First-principles data

We ran HSE06 on antisite silicon on the magnesium sublattice (Si_{Mg}) in MgCdSi2P4 [I-4] and found that its (2+/+) thermodynamic transition level above the valence band edge is 1.31 eV, its (2+/+) thermodynamic transition level below the conduction band edge is 0.81 eV, its (+/0) thermodynamic transition level above the valence band edge is 1.62 eV and its (+/0) thermodynamic transition level below the conduction band edge is 0.49 eV.
We ran r²SCAN on Fe4Rh15Cu [P4/mmm] and found that its heat of formation is -0.07 eV/atom.
When LiYb(CO3)2 [C2/c] is calculated with r²SCAN, the oxygen 2p occupation number per atom is 4.8 and the band center ε_2p − E_VBM of occupied O states is -3.22 eV.
When Ga2B2P3Sb [P3m1] is calculated with r²SCAN, the heat of formation is -0.04 eV/atom.
When Mn [R-3m] (+1% biaxial strain in the (0001) plane) is calculated with PET-OMAD-S (machine-learned potential) (remark: without LO-TO splitting), the ω_max(Γ) is 301 1/cm.
When a (001)-oriented surface of Ti2Al [Pnma] (t_film = 12.6 Å) is calculated with MS-B86bl, the vacuum work function is 3.56 eV.
When FrTiTe2 [C2/c] is calculated with r²SCAN+rVV10, the average electron effective mass is 1.70 m0.
We ran r²SCAN+U on BaUMoO6 [C2/c] and found that its average Bader charge of Ba is 1.70 e, its average Bader charge of U is 2.96 e, its average Bader charge of Mo is 2.33 e and its average Bader charge of O is -1.17 e.
When cubic Li2Se(110)/orthorhombic AlInN2(100) [wurtzite (11-20)] is calculated with r²SCAN+rVV10 with HSE06 band edges, the Ev(Li2Se) - Ev(AlInN2) is 0.144 eV and the Ec(Li2Se) - Ec(AlInN2) is 1.31 eV.
When Mg3SnTe4 [P2/c] (at T = 300 K) is calculated with r²SCAN+rVV10, the median mean free path of heat-carrying phonons is 31 nm, the κ-weighted median phonon speed is 2.0 km s⁻¹ and the median heat-carrier lifetime is 14 ps.
We ran r²SCAN on KV5S8 [Cm] and found that its magnetization is 0.091 T.
We ran r²SCAN with HSE06 band edges on a chlorine-on-oxygen substitution (Cl_{O}) in ordered Hg0.5Cd0.5O [R-3m] and found that its (+/0) thermodynamic transition level above the valence band edge is 1.85 eV and its (+/0) thermodynamic transition level below the conduction band edge is 0.06 eV.